Crystal & Space group & Method & Volume of the unit cell (8 atoms) [Å³] \\
\hline
orthorhombic intermetallic Mn$_2$Pt$_3$Au$_3$ & Pmmm & HISS & 128.4 \\